{"compound": "NiAcF₇", "space_group": "P2₁", "method": "DFT-r2SCAN", "unit cell volume [Å³]": 261.9, "number of atoms in the cell": 18}
{"compound": "hexagonal LaCl₃", "method": "MS0", "unit cell volume (Z = 2) [Å³]": 216.5}
{"compound": "ZnCdMg₂Se₄", "space_group": "P3m1", "method": "DFT-PBEsol", "unit cell volume (8 atoms) [Å³]": 205.7, "volume per atom [Å³]": 25.71}
{"compound": "Cs₃O₄F", "space_group": "I4/mmm", "method": "DFT-PBEsol", "unit cell volume [Å³]": 374.2, "number of atoms in the cell": 16}